Calculated properties

Compound  Symmetry  System  Method  Remark  Result
magnesium diselenite  Pbcn  interstitial O (O_{i}), in the growth that favours it most  r2SCAN with HSE06 band edges  further charges may be stable  formation energy at the VBM for charge state 0 2.73 eV; formation energy at the VBM for charge state -1 4.73 eV; formation energy at the VBM for charge state -2 7.16 eV
fergusonite lutetium tantalate  C2/c  Zr at the Lu position (Zr_{Lu}), in the growth that favours it most  r2SCAN with HSE06 band edges  -  formation energy at the VBM for charge state +1 -4.03 eV; formation energy at the VBM for charge state 0 0.69 eV; formation energy at the VBM for charge state -1 6.20 eV
CeNa2Sb2S6  C2/m  Ce vacancy (V_{Ce}), in the growth that favours it most  r2SCAN+rVV10 with HSE06 band edges  -  formation energy at the VBM for charge state +2 0.60 eV; formation energy at the VBM for charge state +1 0.89 eV; formation energy at the VBM for charge state 0 1.26 eV; formation energy at the VBM for charge state -4 3.56 eV
BaSc2Si3O10  P21/m, monoclinic  samarium replacing scandium, in the growth that favours it most  r2SCAN with HSE06 band edges  -  formation energy at the VBM for charge state 0 0.20 eV
Sr2BaO3  P-3m1  Ni at the Sr position (Ni_{Sr}), in the growth that favours it most  r2SCAN with HSE06 band edges  -  formation energy at the VBM for charge state 0 1.85 eV; formation energy at the VBM for charge state -1 4.92 eV; formation energy at the VBM for charge state -2 8.74 eV
Cu2HgGeSeS3  Cm  Sb on Ge's site, in the growth that favours it most  r2SCAN with HSE06 band edges  -  formation energy at the VBM for charge state +1 0.60 eV; formation energy at the VBM for charge state 0 1.44 eV; formation energy at the VBM for charge state -1 2.46 eV
strontium orthostannate  Cmce  Cr at the Sn position (Cr_{Sn}), in the growth that favours it most  r2SCAN with HSE06 band edges  -  formation energy at the VBM for charge state +2 -2.35 eV; formation energy at the VBM for charge state +1 -1.39 eV; formation energy at the VBM for charge state 0 0.28 eV; formation energy at the VBM for charge state -1 2.77 eV
Janus SnSeS  P3m1  F at the S position (F_{S}), in the growth that favours it most  r2SCAN+rVV10 with HSE06 band edges  further charges may be stable  formation energy at the VBM for charge state +1 -0.37 eV; formation energy at the VBM for charge state -1 2.52 eV
Mo2RuSe4  P-1  Mo vacancy (V_{Mo}), site 2i at 0.26 0.46 0.59, in the growth that favours it most  r2SCAN with HSE06 band edges  further charges may be stable  formation energy at the VBM for charge state -1 2.98 eV; formation energy at the VBM for charge state -2 3.53 eV; formation energy at the VBM for charge state -3 4.78 eV
AgBi3O10P2  P1  C at the O position (C_{O}), site 1a at 0.21 0.51 0.73, in equilibrium with the phases into which the crystal would decompose  r2SCAN with HSE06 band edges  further charges may be stable  formation energy at the VBM for charge state 0 10.96 eV; formation energy at the VBM for charge state -1 12.47 eV; formation energy at the VBM for charge state -2 14.05 eV
HfCa2O4  Pbam  N at the O position (N_{O}), site 4g at 0.23 0.04 0, in the growth that favours it most  r2SCAN with HSE06 band edges  -  formation energy at the VBM for charge state 0 2.01 eV; formation energy at the VBM for charge state -1 4.02 eV
FeSi-type RuGe  -  Sb at the Ge position (Sb_{Ge}), in the growth that favours it most  r2SCAN with HSE06 band edges  further charges may be stable  formation energy at the VBM for charge state +1 0.60 eV
Al3ScN4  Cm  Al vacancy (V_{Al}), site 2a at 0.24 0 0.9, in the growth that favours it most  r2SCAN with HSE06 band edges  -  formation energy at the VBM for charge state +3 3.02 eV; formation energy at the VBM for charge state +2 4.25 eV; formation energy at the VBM for charge state 0 6.86 eV; formation energy at the VBM for charge state -1 8.69 eV; formation energy at the VBM for charge state -2 10.97 eV; formation energy at the VBM for charge state -3 13.76 eV
Ca4GeP4  P42/nmc  Li at the Ca position (Li_{Ca}), in the growth that favours it most  r2SCAN with HSE06 band edges  further charges may be stable  formation energy at the VBM for charge state +1 2.03 eV; formation energy at the VBM for charge state 0 1.67 eV; formation energy at the VBM for charge state -1 1.91 eV
bismuth telluroiodide  P21/m  interstitial Te (Te_{i}), in equilibrium with the phases into which the crystal would decompose  r2SCAN+rVV10 with HSE06 band edges  further charges may be stable  formation energy at the VBM for charge state +4 0.26 eV; formation energy at the VBM for charge state +3 0.55 eV; formation energy at the VBM for charge state +2 0.88 eV; formation energy at the VBM for charge state +1 1.34 eV; formation energy at the VBM for charge state 0 1.99 eV; formation energy at the VBM for charge state -2 5.28 eV
Sr7HfB6O18  R-3  N at the O position (N_{O}), site 18f at 0.04 0.16 0.38, in the growth that favours it most  r2SCAN with HSE06 band edges  -  formation energy at the VBM for charge state +1 1.78 eV; formation energy at the VBM for charge state 0 2.48 eV; formation energy at the VBM for charge state -1 4.82 eV